## Mo5Ge3 (I4/mcm)
r2SCAN results
remark: metallic, and in good metals electrons carry most of the heat
Pugh ratio (K/G): 2.19
longitudinal wave speed cL: 6.22 km s⁻¹
vt: 3.31 km s⁻¹
Debye velocity: 3.70 km s⁻¹
Debye characteristic temperature: 447 K
minimum lattice thermal conductivity: 1.2 W m⁻¹ K⁻¹